Computed values

crystal; space group; system; functional; remark; result; measured
TiCrAs; Pnma; -; DFT-r2SCAN; -; "titanium 3d occupation number per atom 3.0; DOS-weighted average of E − E_F over occupied Ti 3d states -2.08 eV; chromium 3d occupation number per atom 5.2; DOS-weighted average of E − E_F over occupied Cr 3d states -2.37 eV; arsenic 4s occupation number per atom 1.5; DOS-weighted average of E − E_F over occupied As 4s states -12.60 eV"; -
KEu(SO4)F; P-1; -; DFT-r2SCAN; -; enthalpy of formation -2.51 eV per atom; -
VW3O8; Pmmn; -; DFT-HSE06; -; calculated VBM–CBM gap 0.00 eV; -
KCuMnCl6; C2; -; r²SCAN+U+rVV10; -; "avg. Bader vol. (K) 21.4 Å3; avg. Bader vol. (Cu) 10.9 Å3; avg. Bader vol. (Mn) 9.6 Å3; avg. Bader vol. (Cl) 30.8 Å3"; -
CuBe2CoO4; R3m; -; r²SCAN+U; -; four-phonon scattering fraction for heat-carrying modes at room temperature from the Boltzmann transport equation with r2SCAN+U 8.3 %; -
lithium thiogallate (LiGaS2); I-42d; -; PET-OMat-S (machine-learned potential); -; lowest optical-branch frequency at the BZ center (negative for an imaginary mode) 119.2 cm⁻¹; -
SrAg4Bi; F-43m; -; DFT-r2SCAN; -; "avg. Bader vol. (Sr) 18.6 Å3; avg. Bader vol. (Ag) 21.0 Å3; avg. Bader vol. (Bi) 31.9 Å3"; -
SrMnSn; P4/nmm; -; PBEsol+DMFT; -; "largest lasting magnetic moment of any d shell in the paramagnetic regime 4.698 μB; max. instantaneous d moment 4.734 μB"; -
MgScAl6; P4/mmm; -; DFT-HSE06; -; DOS within ~0.2 eV of E_F 0.291 states/eV per atom; -
Na2Ni2TeO6; C2/m; -; r²SCAN+U; -; calculated VBM–CBM gap 3.02 eV; -
Ca2Ga2Se2S3; P-3m1; -; r²SCAN+rVV10; -; "highest lattice vibrational frequency 467 cm⁻¹; average phonon frequency ⟨ω⟩ 193 cm⁻¹; Θ_D from the first moment of the phonon DOS 371 K; width of the largest phonon bandgap 64 cm⁻¹; zero-point energy 36.0 meV per atom; c_v at 298 K 0.435 J g⁻¹ K⁻¹"; -
ordered Hf0.25Zr0.25Ti0.5Mn2; R3m; -; DFT-r2SCAN; -; "shear modulus μ 85 GPa; E-modulus 179 GPa"; -
weberite-type Y3TaO7; C222_1; Va_Y, 4a (-0.03, 0, 0), allowed μ_i giving the lowest defect ΔH_f; r²SCAN with HSE06 band edges; -; "defect formation energy ΔH_D,q (q = +2, E_F = E_V) 3.82 eV; defect formation energy ΔH_D,q (q = +1, E_F = E_V) 4.65 eV; defect formation energy ΔH_D,q (q = 0, E_F = E_V) 5.41 eV; defect formation energy ΔH_D,q (q = -2, E_F = E_V) 7.62 eV; defect formation energy ΔH_D,q (q = -3, E_F = E_V) 9.00 eV"; -
AgAlSnSe4; I-4; -; GW (G₀W₀@r²SCAN); -; calculated VBM–CBM gap 2.34 eV; AgAlSnSe4 (tetragonal): band gap 1.85 eV
In4Al2P3Sb3; P3m1; under uniaxial strain of +1.6% in the [11-20] direction, other dimensions fixed; MACE-MPA-0 (machine-learned potential); without LO-TO splitting; highest Γ-point phonon frequency 393 cm⁻¹; -
PrBi2O4Cl; P4/mmm; -; DFT-r2SCAN; -; "electron DOS effective mass 0.32 m0; effective density of states in the conduction band at room temperature 4.5e+18 per cm³; E_CB2 − E_CB1 2.23 eV; hole effective mass 1.2 m0; valence band DOS mass 2.5 m0; N_v at room temperature 1e+20 per cm³"; -
Ti6CN2; P4_2/mnm; -; DFT-r2SCAN; -; K_0 209 GPa; -
Ta2Sb2S7; Imm2; -; r²SCAN+rVV10; -; "E_above_hull 108 meV per atom; cohesive energy 4.68 eV per atom; density 4.92 g/cm³; ΔH_f (incl. SOC) -0.689 eV per atom"; -
AgCuIn2S4; I-4; n-type carriers; HSE06+SOC; -; "900 K Seebeck coefficient when doped to 1e+18 carriers per cubic centimeter -405 μV/K; 900 K Seebeck coefficient when doped to 1e+19 carriers per cubic centimeter -216 μV/K; 900 K Seebeck coefficient when doped to 1e+20 carriers per cubic centimeter -79 μV/K"; -
SrCoZr2N4; Cmcm; -; r²SCAN shifted to the HSE06 gap; -; "calculated E_onset − E_g 0.36 eV; E_onset (direct absorption, α = 10/μm) 1.48 eV; absorption coefficient at 589 nm from direct transitions 23 per μm; η_max of an ideal 0.5 μm thick solar cell (direct transitions only) 22.1 %"; -
Ac3Si2S8I; C2/c; Va_Ac, 8f (0.2, 0.38, 0.68); r²SCAN+rVV10 with HSE06 band edges; further charges may be stable; "ZPL energy for electron capture by the -2 charge state 2.34 eV; relaxation energy for electron capture in charge state -2 0.83 eV; mean energy of the phonons coupled to electron capture by a center of charge -2 35 meV; lower bound on the HR factor for electron capture at charge -2 23.5; classical barrier for electron capture by multiphonon emission at a center of charge -2 0.70 eV; PL band maximum ħω_max for radiative capture of a CBM electron in charge state -2 1.52 eV"; -
SrAu5Cd; I-4m2; spin polarisation off; DFT-r2SCAN; -; "shear modulus μ 21.1 GPa; E-modulus 59.1 GPa"; -
Li4CuGa3; P-4m2; -; DFT-r2SCAN; -; calculated VBM–CBM gap 0.00 eV; -
tetragonal titanium hydride; -; -; DFT-r2SCAN; -; "single-crystal elastic constant C11 238 GPa; single-crystal elastic constant C12 107 GPa; single-crystal elastic constant C13 117 GPa; single-crystal elastic constant C33 186 GPa; single-crystal elastic constant C44 19.8 GPa; single-crystal elastic constant C66 6.7 GPa"; -
TiV12Al3; Pmmm; -; DFT-r2SCAN; -; "average partial charge on titanium by Bader partitioning 0.70 e; average partial charge on vanadium by Bader partitioning 0.06 e; average partial charge on aluminum by Bader partitioning -0.46 e"; -
ZnO/B2O3-doped SiO2 glass (12.8 mol% ZnO and 6.4 mol% B2O3); -; -; r²SCAN with HSE06's shift; a learned potential made the glass; "calculated optical band gap E_g from the Tauc plot 6.04 eV; refractive index (633 nm) 1.487"; -
FeCo3Ge; Cmcm; -; DFT (LDA); -; calculated VBM–CBM gap 0.00 eV; -
La2MnAlS6; P2_1/c; -; DFT-r2SCAN; -; single-crystal elastic constant C46 1.6 GPa; -
chalcopyrite InGaP2; I-42d; -; DFT-r2SCAN; -; "shear modulus μ 44.3 GPa; E-modulus 112 GPa; Poisson's ratio ν 0.26; density 4.48 g/cm³; modulus of hydrostatic compression 77.3 GPa; A^U 0.53"; -
InAlPBi; Pmc2_1; -; optB88-vdW; -; DOS within ~0.2 eV of E_F 0.049 states/eV per atom; -
Ag2MgGeO4; I-4; -; DFT-r2SCAN; -; c_v at 298 K 0.418 J g⁻¹ K⁻¹; -
BaYAgTe3; Cmcm; Co on Y's site, in the growth that favours it most; r²SCAN+rVV10 with HSE06 band edges; further charges may be stable; "defect formation energy ΔH_D,q (q = -1, E_F = E_V) 2.00 eV; defect formation energy ΔH_D,q (q = -2, E_F = E_V) 3.00 eV"; -